Computed values

Within r2SCAN, La2Rh2Al3 (C2/m) is found to have an E_above_hull of 25 meV atom⁻¹, an atomisation energy per atom of 5.04 eV/atom, a N(E_F) of 0.59 per eV per atom, an unenhanced Sommerfeld coefficient γ of 9.73 mJ/(mol K²) and a calculated density of 6.41 g cm⁻³.

orthorhombic Sc3GeS2 (Immm) was studied in r2SCAN, where its E_above_hull equals 0.0 meV atom⁻¹, its atomisation energy per atom equals 5.41 eV/atom, its N(E_F) equals 0.29 per eV per atom, its unenhanced Sommerfeld coefficient γ equals 4.14 mJ/(mol K²) and its calculated density equals 3.99 g cm⁻³.

monoclinic Ca2Au2Ga3 (C2/m) was studied in r2SCAN, where its E_above_hull equals 97 meV atom⁻¹, its atomisation energy per atom equals 3.39 eV/atom, its N(E_F) equals 0.42 per eV per atom, its unenhanced Sommerfeld coefficient γ equals 6.93 mJ/(mol K²), its calculated density equals 7.89 g cm⁻³ and its formation energy with SOC equals -0.616 eV/atom.

Within r2SCAN, KMgH3 (Pm-3m) is found to have a vibrational contribution to the entropy at 50 K of 4.0 J/(mol K), a vibrational contribution to the entropy at 100 K of 18.0 J/(mol K), a vibrational contribution to the entropy at 200 K of 46.0 J/(mol K), a vibrational contribution to the entropy at 298 K of 70.5 J/(mol K), a vibrational contribution to the entropy at 600 K of 131.0 J/(mol K) and a vibrational contribution to the entropy at 1000 K of 186.5 J/(mol K).

Hf3TiSi4 (Pm) was studied in r2SCAN, where its E_above_hull equals 15 meV atom⁻¹, its atomisation energy per atom equals 6.13 eV/atom, its N(E_F) equals 0.21 per eV per atom, its unenhanced Sommerfeld coefficient γ equals 3.92 mJ/(mol K²), its calculated density equals 8.79 g cm⁻³ and its formation energy with SOC equals -0.831 eV/atom.

tetragonal Sr2CaLaIr (P4/mmm) was studied in r2SCAN, where its E_above_hull equals 92 meV atom⁻¹, its atomisation energy per atom equals 3.59 eV/atom, its N(E_F) equals 0.70 per eV per atom, its unenhanced Sommerfeld coefficient γ equals 8.20 mJ/(mol K²), its calculated density equals 4.48 g cm⁻³ and its formation energy with SOC equals -0.221 eV/atom.

Within PBEsol+DMFT, tetragonal Fe2IrAl3 (P4/mmm) is found to have an electronic heat capacity coefficient of 28.494 mJ/(mol K²).

Within r2SCAN, rhombohedral Sc2Pt6B (R-3m) is found to have an E_above_hull of 34 meV atom⁻¹, an atomisation energy per atom of 6.39 eV/atom, a N(E_F) of 0.33 per eV per atom, an unenhanced Sommerfeld coefficient γ of 7.02 mJ/(mol K²), a calculated density of 15.4 g cm⁻³ and a formation energy with SOC of -0.981 eV/atom.